Simulation summary

N in place of Si at the interface of SiO2 on Si(001), abrupt model, 1.69×10¹⁴ per cm²
functional: DFT-HSE06
remark: another sort of site lies lower; energies inside the oxide are probably several eV too high; a lone dopant may differ; an idealized interface; this method failed its lab check
relative energy E$_{rel}$ on an interior Si lattice site (main interface site taken as zero): 1.06 eV
ΔE (substituting for Si in Si atomic layer 2, relative to the main interface site): 0.00 eV
energy difference between the O-substitutional interface site and the main interface site (former minus latter): -0.90 eV
energy at the Si site in bulk SiO$_{2}$ relative to the main interface site: 12.47 eV

tetragonal Re$_{5}$Ta$_{4}$Hf in P4/mmm
functional: DFT-r2SCAN
cell volume per atom: 16 Å³ per atom

SrCo(SeO4)2 in R-3
functional: r2SCAN+U
minimum selenium–oxygen bond distance d$_{min}$: 1.65 Å
minimum cobalt–oxygen bond distance d$_{min}$: 2.10 Å
minimum strontium–oxygen bond distance d$_{min}$: 2.88 Å

monoclinic Ca$_{4}$LuO$_{10}$B$_{3}$ in Cm
functional: DFT-r2SCAN
remark: without LO-TO splitting
highest-frequency Γ mode without LO–TO splitting: 1363 cm^-1

Tl2BiInCl6 in R3
functional: r2SCAN+rVV10
in-plane (ab) electron effective mass: 4.1 m_0
electron m* (∥ c): 0.55 m_0

monoclinic LaNaSiS$_{4}$ in P2$_{1}$
functional: DFT-r2SCAN
per-atom electron population of the occupied La(5d) states: 1.7
per-atom electron population of the occupied La(4f) states: 0.2
mean energy of the filled lanthanum 4f states measured from the valence band edge: -1.14 eV
per-atom electron population of the occupied Si(3p) states: 2.2
per-atom electron population of the occupied S(3p) states: 4.8
mean energy of the filled sulfur 3p states measured from the valence band edge: -1.74 eV

CuPd(110)/Si-terminated CoSi(111)
functional: r2SCAN+rVV10
remark: this method failed its lab check
interface separation energy: 3.61 J m-2
work of adhesion W$_{ad}$ (at most 2γ_metal): 3.61 J m-2
θ$_{c}$: 32 °

tetragonal In$_{2}$Ti$_{6}$N in P4/mmm
functional: DFT-HSE06
near-Fermi-level density of states (DOS, window half-width ≈ 0.4 eV): 0.772 states/eV per atom
G$_{Hill}$: 56.42 GPa
VRH Young's modulus: 149.4 GPa
single-crystal elastic constant C11: 205.0 GPa
single-crystal elastic constant C12: 130.5 GPa
single-crystal elastic constant C13: 109.8 GPa

4H-SiC in P6$_{3}$mc, H$_{i}$ defect, at the chemical potential limit most favorable to the defect
functional: r2SCAN with HSE06 band edges
charge-state +1 formation energy (E$_{F}$ at the VB maximum): 1.35 eV
charge-state 0 formation energy (E$_{F}$ at the VB maximum): 3.75 eV
charge-state -1 formation energy (E$_{F}$ at the VB maximum): 5.00 eV

orthorhombic InScZnS$_{4}$ in Imma
functional: DFT-r2SCAN
mass-specific isochoric heat capacity at 298 K: 0.450 J g⁻¹ K⁻¹

triclinic NpFeCa$_{2}$O$_{6}$ in P-1
functional: r2SCAN+U
magnetic polarization J: 0.45 T

Cu2ZnZrSe3Te in Cm
functional: DFT-PBEsol
computed smallest direct gap: 0.771 eV